Computed values

Compound & Theory & Interfacial energy [J/m²] \\
\hline
TiSi on BP(001) & r²SCAN & 1.12 \\
CaSi on a CdTe(001) substrate & r²SCAN & -0.74 \\
TaNi$_2$ on an AlGaAs$_2$(001) substrate & r²SCAN & 1.01 \\
Mo5Si3 on Si(111) & r²SCAN & 1.43 \\
WIr on α-Ga2O3(11-20) & r²SCAN & 1.00 \\